Simulation summary

La$_{2}$MgRh$_{3}$Sn$_{4}$ (space group P$\bar{4}$m2) by r²SCAN => ε′(633 nm) -0.86, imaginary permittivity ε″ at 633 nm 12
Na$_{4}$RaSb$_{2}$ (space group R$\bar{3}$m) by r²SCAN+rVV10 => CBM effective mass 0.14 mₑ
AlGa$_{6}$Y$_{2}$ (space group P$\bar{3}$m1) by r²SCAN (remark: metallic, and in good metals electrons carry most of the heat) => electronic thermal conductivity κ$_{e}$ at room temperature estimated using the Wiedemann-Franz law 33 W/mK, ratio of bulk to shear moduli (K/G) 2.41, longitudinal speed of sound 4.55 km s⁻¹, sound velocity v$_{T}$ (shear mode) 2.35 km s⁻¹, v$_{m}$ 2.64 km s⁻¹, θ$_{D}$ 295 K, minimum lattice thermal conductivity κ$_{min}$ 0.73 W/mK
InS (space group Pbca) by a fit to the RPA's screening (on r²SCAN's bands) => inverse range of the dielectric screening 1.23 Å⁻¹